{"compound": "CoPt7N16", "space_group": "R-3", "method": "r2SCANh", "total magnetic moment [μB per formula unit]": 0.00}
{"compound": "tetragonal Cl3 Cs4 F9 Pb4", "space_group": "P4mm, no. 99", "method": "PBEsol", "magnetic moment per formula unit [μB]": 0.00}
{"compound": "rhombohedral Ir1 Mg3 O6", "space_group": "R3, no. 146", "method": "r2SCAN", "magnetic moment [μB/formula unit]": 0.00}
{"compound": "orthorhombic CaMnO3", "method": "PBE", "remark": "not the ground state", "magnetic moment [μB per formula unit]": 3.0}
{"compound": "LuTi2Ga4", "space_group": "I4/mmm", "method": "r2SCAN", "net magnetic moment [μB per formula unit]": 0.00}
{"compound": "orthorhombic Co4 Fe1 Mn3", "space_group": "Pmm2, no. 25", "method": "rev-vdW-DF2", "remark": "doubtful; another spin order may be lower", "net magnetic moment [μB/formula unit]": 1.52}
{"compound": "orthorhombic Co3 Cu1 Ti4", "space_group": "Pmmm, no. 47", "method": "vdW-DF2", "total magnetic moment [μB/formula unit]": 1.81}
{"compound": "TiVCN", "space_group": "P3m1", "method": "AM05", "total spin moment per formula unit [μB]": 0.35}